First-principles data

Calculations on Cd<sub>3</sub>Te<sub>2</sub>S in P3m1 with derived from AMSET without the carriers' screening of phonons (r2SCAN's bands fitted to HSE06's, with spin-orbit coupling), and from the phonons' Boltzmann equation (r2SCAN+rVV10) yield a ZT_max (n-type, T = 600 K, κ<sub>ph</sub> scaled from 300 K) of 0.16.
With PBEsol, we obtain for Bi<sub>3</sub>Al<sub>3</sub>Cd<sub>2</sub>ZnTe<sub>3</sub> in Cm a formation energy from the elements of -0.14 eV per atom.
Calculations on SnSr<sub>3</sub>BaSeS<sub>4</sub> in P1 with TASK yield a theoretical E<sub>g</sub>^dir − E<sub>g</sub> (TASK) of 0.02 eV.
Calculations on the (201) surface of Fe3B2 in P4/mbm (ending in B over Fe) with r2SCAN yield an isotropic surface stress f (tensile positive) of 3.4 N/m.
With HSE06, we obtain for an In-on-Ba antisite (In<sub>Ba</sub>) in InBa<sub>3</sub>Se<sub>4</sub>Br in I4/mcm (8h site at (0.15, 0.65, 0)) a transition level (+/-) above E<sub>v</sub> of 1.05 eV and a transition level (+/-) below E<sub>c</sub> of 2.10 eV.
Calculations on a random alloy of Cu0.375Ag0.625AlSe2 in I-42d with r2SCAN yield a ΔH<sub>mix</sub> of 8.6 meV/atom, a mixing enthalpy interaction parameter of 0.147 eV per shared site, a D<sub>calc</sub> of 4.89 g/cc and a (V − V<sub>Vegard</sub>)/V<sub>Vegard</sub> of -0.1 %.
Calculations on VInSe<sub>2</sub> in P-6m2 (+0.75% [0001]/[1-100] shear strain) with SCAN yield a density of states within about 0.2 eV of the Fermi energy of 0.560 states/eV per atom and an average v<sub>F</sub> of 3.584 10⁵ m/s.
Calculations on NaCu<sub>4</sub>O<sub>9</sub>P<sub>2</sub>Cl in P2<sub>1</sub>/c with r2SCAN yield a cell volume per atom of 12.3 Å³/atom.
With r2SCAN+rVV10, we obtain for Sc(NO<sub>3</sub>)<sub>2</sub>(OH)·3H<sub>2</sub>O in P-1 an EFG tensor eigenvalue V<sub>zz</sub> for Sc of -0.99 ×10²¹ V/m², a scandium electric field gradient (EFG) asymmetry parameter of 0.42, an absolute value of the nuclear quadrupole coupling constant of scandium of 5.27 MHz and a highest NQR transition frequency for Sc of 1.11 MHz.
With r2SCAN, we obtain for RuCo<sub>3</sub>La<sub>2</sub>Si<sub>4</sub> in P-4m2 a nearest-neighbour bond length d(Co–Si) of 2.29 Å, a nearest-neighbour bond length d(Ru–Si) of 2.33 Å and a nearest-neighbour bond length d(La–Co) of 3.18 Å.
With r2SCAN with HSE06 band edges, we obtain for Zr on Dy's site in RbDyO2 in R-3m (in the growth that favours it most) (remark: further charges may be stable) a ΔH<sub>f</sub> (E<sub>F</sub> = E<sub>VBM</sub> + E<sub>g</sub>/2) of -0.79 eV.
With HSE06, we obtain for interstitial Cl (Cl<sub>i</sub>) in melt-quenched amorphous Al<sub>0.4286</sub>N<sub>0.1429</sub>O<sub>0.4286</sub> (remark: this method missed its lab check in oxides; a learned potential made the glass; only 3 of 6 sites gave a value) a 1σ site-to-site variation in the vertical trap level above E<sub>V</sub>, charge state change +1 to 0 of 0.38 eV.